Task: estimate the r2SCAN result for Ga8Pd4Sr (I4/mmm, no. 139).
Answer: field gradient Vzz (Sr) 3.22 ×10²¹ V/m², field gradient's asymmetry (Sr) 0.00, quadrupole coupling size (Sr) 23.8 MHz, highest NQR line (Sr) 3.96 MHz, field gradient Vzz (Pd) -3.81 ×10²¹ V/m² and field gradient's asymmetry (Pd) 0.33